DFT results

titanium vanadium carbide (Ti2V2C3) (No. 160) by PBEsol -> cell volume V (hexagonal axes) 217.6 Å³, number of formula units Z 3, volume per atom 10.36 Å³
SbGa2AlP4 (No. 115) by BLYP -> volume of the unit cell 200.9 Å³, number of atoms in the cell 8, volume per atom 25.12 Å³
sodium gallium oxide (NaGaO2) (No. 122) by PBEsol -> unit cell volume (16 atoms) 207.2 Å³
CdI2-type HfSe2 by rev-vdW-DF2 -> volume of the conventional unit cell (Z = 1) 74.67 Å³, volume per atom 24.89 Å³
Ir-Pt-Ag compound IrPt6Ag (No. 123) by PBEsol -> volume of the conventional unit cell (8 atoms) 120.4 Å³, volume per atom 15.05 Å³
magnesium zinc sulfide (Mg6ZnS7) (No. 166) by PBE -> conventional cell volume (hexagonal axes) 741.1 Å³, number of atoms in the cell 42
Pb3AsPO8 (No. 160) by LDA -> unit-cell volume (hexagonal axes, Z = 3) 522.1 Å³
copper palladium oxide (Cu2PdO4) (No. 12) by r2SCAN+U -> unit cell volume (Z = 2) 150.9 Å³, volume per atom 10.78 Å³
yttrium tantalum oxide (YTaO4) (No. 36) by PBEsol -> conventional cell volume 312.8 Å³, number of atoms in the cell 24
calcium iron lead oxide (Ca2FePbO6) (No. 87) by r2SCAN (remark: not the ground state; doubtful) -> conventional cell volume (20 atoms) 246.3 Å³, volume per atom 12.31 Å³
Pt2Co3Ni2Al7 (P2/m) by PBEsol -> volume of the unit cell (14 atoms) 172.3 Å³
Na-Ag-Bi compound NaAg2Bi (No. 191) by r2SCAN -> cell volume 135.2 Å³, number of formula units Z 1